C₈H₄Cl₂N₂ [C2/c] (pressurized to 4 GPa) was studied in HSE06+D3(BJ), where its conduction-band effective mass equals 2.38 m_e.
Ca₄Bi₂Te [I4̄2d] was studied in r2SCAN and r2SCAN+rVV10, where its static εr equals 18.2.
Within r2SCAN+rVV10, Ba₃AlP₃ [P2₁/c] is found to have a hole effective mass along [010] of 2.0 m_e, a hole effective mass mh* at 14° from the (001) normal of 2.9 m_e and a hole effective mass at 14 degrees from the crystallographic a direction of 3.7 m_e.
Cmc2₁ Y₃GaO₆ (110) on a C2/c tantalum pentoxide (100) substrate was studied in r2SCAN+rVV10, where its interfacial work of separation equals 1.15 J/m², its shortest interatomic distance across the interface equals 2.00 Å and its interface dipole equals -1.40 eV.